DFT results

crystal; symmetry; case; functional; result
cubic Mg2NiIr; Fm-3m, cubic; -; GGA-PBEsol; "density of states within about 0.2 eV of the Fermi level 0.413 states/eV per atom; mean Fermi velocity 6.343 10⁵ m/s; shear modulus (Hill average) 57.94 GPa; Young's modulus (Hill average) 150.9 GPa; elastic constant C11 164.1 GPa; elastic constant C12 108.5 GPa"
cubic Zr3Sb; Pm-3m, cubic; on the lattice of Ti3Sb; BEEF-vdW; "density of states within about 0.2 eV of the Fermi level 1.259 states/eV per atom; mean Fermi velocity 3.750 10⁵ m/s; Drude plasma energy (mean over directions) 5.846 eV; resistivity times mean free path, ρλ (mean over directions) 6.600 10⁻¹⁶ Ω m²"
cubic CaMgLaAg; F-43m, cubic; -; GGA-PBEsol; "density of states within about 0.2 eV of the Fermi level 0.800 states/eV per atom; mean Fermi velocity 3.434 10⁵ m/s; shear modulus (Hill average) 19.02 GPa; Young's modulus (Hill average) 49.33 GPa; elastic constant C11 57.67 GPa; elastic constant C12 31.98 GPa"
orthorhombic CoNiRu6; Cmmm, orthorhombic; on the lattice of CoNiCu6; HSE; "density of states within about 0.2 eV of the Fermi level 0.620 states/eV per atom; spin polarisation near the Fermi level -17.30 %; largest spin moment on one atom 2.118 μB"
tetragonal TaAu5; P4/mmm, tetragonal; +1.5% uniaxial strain along [100], other dimensions held; r²SCAN; "density of states within about 0.2 eV of the Fermi level 0.422 states/eV per atom; energy relative to the unstrained cell 2.565 meV/atom; uniaxial stress, positive in tension 3.142 GPa"
cubic AlLa; Pm-3m, cubic; -; r²SCAN+D3(BJ); "density of states within about 0.2 eV of the Fermi level 0.294 states/eV per atom; mean Fermi velocity 5.327 10⁵ m/s; Drude plasma energy (mean over directions) 3.150 eV; resistivity times mean free path, ρλ (mean over directions) 35.54 10⁻¹⁶ Ω m²"
HfSn2; I4/mmm; on the lattice of NbSn2; BEEF-vdW; "density of states within about 0.2 eV of the Fermi level 0.819 states/eV per atom; mean Fermi velocity 5.200 10⁵ m/s; Drude plasma energy (mean over directions) 6.037 eV; Drude plasma energy (in the basal plane) 6.087 eV; Drude plasma energy (along c) 5.938 eV; resistivity times mean free path, ρλ (mean over directions) 9.033 10⁻¹⁶ Ω m²"
SrCa3Cu4; P3m1; -; r²SCAN+rVV10; density of states within about 0.2 eV of the Fermi level 0.516 states/eV per atom
trigonal HfZrS2Te2; P-3m1, trigonal; +0.5% biaxial strain in the (0001) plane; DFT-LDA; "density of states within about 0.2 eV of the Fermi level 0.313 states/eV per atom; energy relative to the unstrained cell 0.223 meV/atom; mean in-plane stress, positive in tension 0.539 GPa"
orthorhombic ScHfNi(0 0 1) surface; Pnma, orthorhombic; 11.4 Å film; r²SCAN; density of states within about 0.2 eV of the Fermi level 0.817 states/eV per atom
hexagonal LuCuSi; P6_3mc, hexagonal; +1% biaxial strain in the (0001) plane; HSE; "density of states within about 0.2 eV of the Fermi level 0.104 states/eV per atom; energy relative to the unstrained cell 2.090 meV/atom; mean in-plane stress, positive in tension 1.959 GPa"
monoclinic CoCr2Se4; C2/m, monoclinic; +3% biaxial strain in the (001) plane, other dimensions held; DFT-LDA; "density of states within about 0.2 eV of the Fermi level 0.653 states/eV per atom; spin polarisation near the Fermi level 22.06 %; largest spin moment on one atom 2.868 μB"